compound, space group, method, remark, result
IrCoTiMg, "F-43m, cubic", r²SCAN, -, stiffness coefficient c11 239 GPa; stiffness coefficient c12 119 GPa; stiffness coefficient c44 92.2 GPa
Mo on BP(110), -, r2SCAN with HSE06 band edges, this method failed a lab check: a barrier's change between two contacts on one III–V crystal; this method failed a lab check: a barrier's change between two nitrides or other such compounds on Si or Ge, φ_Bn 1.02 eV; φ_Bp 0.93 eV